First-principles data

With r²SCAN, harmonic, we obtain for AgAlAs2K2 (Ibam) a ratio of the lowest phonon gap's upper edge to its lower (1 if there is no gap) by r2SCAN of 1.05, a zero-point energy by r2SCAN of 26.3 meV per atom and a vibrational entropy at 298 K by r2SCAN of 234.0 J/(mol K).
Calculations on Co5Pt (P4/mmm) with r2SCAN yield an energy above hull of 73 meV/atom, a cohesive energy of 4.89 eV/atom, a states at Fermi level of 0.77 per eV per atom, an unenhanced Sommerfeld coefficient of 10.92 mJ/(mol K²), a density of 11.57 g/cm³ and a formation energy with spin-orbit coupling of -0.003 eV/atom.
With PBEsol, harmonic, at constant volume, we obtain for NiRhSr2 (R3m) a harmonic heat capacity at 298 K by PBEsol of 96.4 J/(mol K).
With PBEsol+DMFT, we obtain for AuInPd4 (Cmmm) an electronic heat capacity coefficient γ of 3.432 mJ/(mol K²).